When Sr2CrReO6 in Fm-3m is calculated with SevenNet-l3i5 (machine-learned potential), the unit cell volume (40 atoms) is 498.5 Å³.

We ran HSE06 on Mg2NiPd in Fm-3m and found that its unit cell volume is 238.2 Å³ and its number of atoms in the cell is 16.

When LaZr₃N₄ in Pm3̄m is calculated with r²SCAN, the unit cell volume (8 atoms) is 109.0 Å³.

We ran r2SCAN+rVV10 on K₃TeF₇ in Cm and found that its unit cell volume (Z = 2) is 400.2 Å³.

We ran r²SCAN on AlSiCN in P3m1 and found that its unit cell volume is 83.12 Å³ and its number of atoms in the cell is 8.

When CoNi₇ in Fm3̄m is calculated with PBEsol, the unit cell volume is 332.3 Å³ and the number of formula units Z is 4.

When CoPtNi₂ in C2/m is calculated with PET-OMat-S (machine-learned potential), the unit cell volume is 97.41 Å³ and the number of formula units Z is 2.

When RbKPt₂O₄ in Amm2 is calculated with PBEsol, the unit cell volume is 332.4 Å³ and the number of formula units Z is 2.